Calculated properties

Crystal	Space group	Functional	Remark	Energy of formation [eV per atom]
Cs2KCrF6	Fm-3m	r2SCAN+U	-	-3.15
CrGeWO6	P42nm	r2SCAN+U	-	-2.15
RuAl3	P63/mmc	hybrid DFT (HSE06)	doubtful: it includes the strain energy of another functional's geometry	-0.67
K2TlCdF5	Immm	DFT (r2SCAN)	-	-2.53
C6H2Br2Cl3NO	P21/c	r2SCAN+rVV10	-	-0.12
Y2SnSi2	P4/mbm	DFT (r2SCAN)	-	-0.70
Ba2UTaS6	R-3m	r2SCAN+rVV10	-	-1.89
KTl2Cl4	C2/m	r2SCAN+rVV10	-	-1.41
LaCoRhPt3	Imma	hybrid DFT (HSE06)	not the ground state	-0.79
Li2CuP	P63/mmc	DFT (r2SCAN)	-	-0.64
Ti4Ni4In2BiSb	I-4	r2SCAN+rVV10	-	-0.47
Ag8Tl	I4/mmm	DFT-PBEsol	-	0.03
Y4AsN2Se	P2/m	r2SCAN+SOC	-	-1.84
TeSe	I4/mmm	r2SCAN+rVV10	-	0.07
Ti3NiRu2	P4/mmm	DFT (r2SCAN)	-	-0.66
Sc2HfB6	P6/mmm	DFT (r2SCAN)	-	-0.98
AlGaSe5	I-4	MACE-MPA-0 (machine-learned potential)	-	-0.47
HfAg3	P4/nmm	r2SCAN+rVV10+SOC	doubtful: it includes the strain energy of another functional's geometry	-0.02
Hf6AlGaP	P-6	DFT (r2SCAN)	-	-0.66
NiAuCd2	R3m	DFT (r2SCAN)	-	0.11
Hf2ZrSeTe5	P3m1	r2SCAN+D3(BJ)	-	-1.10
Sc3CrGa3Ge2	P-62m	DFT (r2SCAN)	-	-0.60
Ta3W	Immm	DFT (r2SCAN)	-	-0.06
LiCu3Bi8Te2	P3m1	r2SCAN+rVV10	-	-0.08